DFT results

crystal  symmetry  system  functional  result
C$_{2}$H$_{6}$Ag$_{2}$N$_{12}$  C2/c, monoclinic  -  r²SCAN+rVV10  electric field gradient V$_{zz}$ at Ag 12.1 ×10²¹ V/m²; asymmetry parameter η of the Ag EFG tensor 0.77; electric field gradient V$_{zz}$ at C -0.71 ×10²¹ V/m²; asymmetry parameter η of the C EFG tensor 0.75
Nb7Ni  Im-3m  -  r2SCAN  ρ 8.634 g/cm^3; ⟨d$_{NN}$⟩ 2.808 Å; lattice constant a 6.485 Å; average of the 8 shortest interatomic distances from the Nb site 2.808 Å
Rb6CrF12  P-1  -  HSE06  calculated bandgap energy 2.70 eV
RuFe$_{2}$Sr$_{3}$O$_{9}$  P$\bar{3}$m1, trigonal  -  r²SCAN+U  Re ε$_{r}$ at 633 nm wavelength 8.1; imaginary part of the relative permittivity at 633 nm 2.0
Pt$_{5}$Pd$_{2}$Zr  I4/mmm, tetragonal  -  r2SCAN  imaginary part of the interband dielectric function at 0.5 eV 73; imaginary part of the interband dielectric function at 0.75 eV 71; imaginary part of the interband dielectric function at 1 eV 57; imaginary part of the interband dielectric function at 1.25 eV 57; imaginary part of the interband dielectric function at 1.5 eV 43; imaginary part of the interband dielectric function at 2 eV 30
LiPuBr3  P21/m  -  r²SCAN+rVV10 shifted to the HSE06 gap  b-axis refractive index at 589 nm 0.79; principal index of refraction at λ = 589 nm with vibration direction 27° from c 1.70; n (λ = 589 nm, E at 23° to a) 1.97
SnNi$_{5}$Y$_{12}$  Immm, orthorhombic  -  r2SCAN  D(E$_{F}$) 0.89 per eV per atom
C$_{14}$H$_{8}$Se$_{2}$  P2$_{1}$/c, monoclinic  -  r²SCAN+rVV10  electric field gradient V$_{zz}$ at Se -43.5 ×10²¹ V/m²; asymmetry parameter η of the Se EFG tensor 0.78
TiTlCs$_{2}$Cl$_{6}$  P$\bar{1}$, triclinic  -  r²SCAN+U+rVV10 shifted to the HSE06 gap  calculated onset–gap separation (E$_{onset}$ − E$_{gap}$) 0.25 eV; lowest photon energy with direct absorption coefficient α$_{dir}$ ≥ 10 μm⁻¹ 4.81 eV; linear absorption coefficient (direct transitions, 589 nm) 0.00 per μm; ideal solar cell efficiency for a 0.5 μm thick absorber with direct absorption only 1.4 %
GaSiTe  R$\bar{3}$m, rhombohedral  calculated at 300 K  r²SCAN+rVV10  cubic-to-harmonic force ratio in percent at classical thermal displacements 16; four-phonon scattering as a percentage of all scattering of heat-carrying phonons 16; coherences' conductivity κ$_{C}$ as a percentage of total lattice thermal conductivity 0.00
AlInNb$_{4}$C$_{2}$  P$\bar{6}$m2, hexagonal  -  MACE-MPA-0 (machine-learned potential)  frequency of the lowest Γ-point optical mode (negative values denote imaginary frequencies) 65.78 1/cm
C7H5Cl3O  P21/c  -  r²SCAN+rVV10  electric field gradient V$_{zz}$ at O -20.2 ×10²¹ V/m²; asymmetry parameter η of the O EFG tensor 0.86; magnitude of e²qQ/h at the O site 12.5 MHz; highest nuclear quadrupole resonance frequency of oxygen 3.38 MHz